compound; symmetry; theory; result
CaSnO3; R3c; DFT-PBEsol; "conventional cell volume (hexagonal axes, 30 atoms) 379.9 Å³; volume per atom 12.66 Å³"
Ru2Ni; Cmcm; hybrid DFT (HSE06); "conventional cell volume 148.6 Å³; number of atoms in the cell 12"